First-principles data

Calculations on tetragonal CuGa₃Ir₄Y₂ (space group P4̄m2) with r2SCAN meta-GGA yield an unscreened Drude plasma frequency ħω_p of 3.76 eV, a lowest unscreened intraband plasma energy over electric-field directions of 2.34 eV, an energy of the lowest plasmon mode of 15.58 eV, a plasmonic quality factor −ε1/ε2 at 633 nm of 0.08, a solar absorptivity of the opaque material of 41 % and a daylight transmittance of a 10 nm film of 22 %.
With r2SCAN meta-GGA, we obtain for orthorhombic LaNiSi₂ (space group Cmcm) an E_f of -0.83 eV/atom.
Calculations on hexagonal calcium oxide (space group P6₃/mmc) with HSE06+BSE yield a 589 nm refractive index with excitonic contributions included of 1.937. In experiments on CaO (cubic, Fm-3m), the refractive index is 1.8396 (single crystal, at 589 nm, 298 K).
With HSE06 hybrid DFT, we obtain for tetragonal CuIrMg₄ (space group I422) (pressurized to 2.5 GPa) an atomic volume of 17.6 A^3/atom.
With HISS, we obtain for monoclinic N₃Zr₄ (space group C2/m) an electronic density of states near the Fermi level (within about 0.2 eV) of 0.301 states/eV per atom.
With r2SCAN+rVV10, we obtain for rhombohedral sodium stannate trihydrate (space group R3̄) an atomic volume of 9.2 A^3/atom.
Calculations on a hydrogen interstitial defect in monoclinic AgInSeTe (space group Cc) (growth conditions giving the lowest defect formation energy) with r2SCAN+rVV10 with HSE06 band edges (remark: further charges may be stable) yield a formation energy (EF = Eg/2) of 1.44 eV.
With r2SCAN+rVV10, we obtain for amorphous Sb₂₉Ge₂₁In₁₀Se₄₀ (remark: a learned potential made the glass) a specific mass of 5.44 g/cc.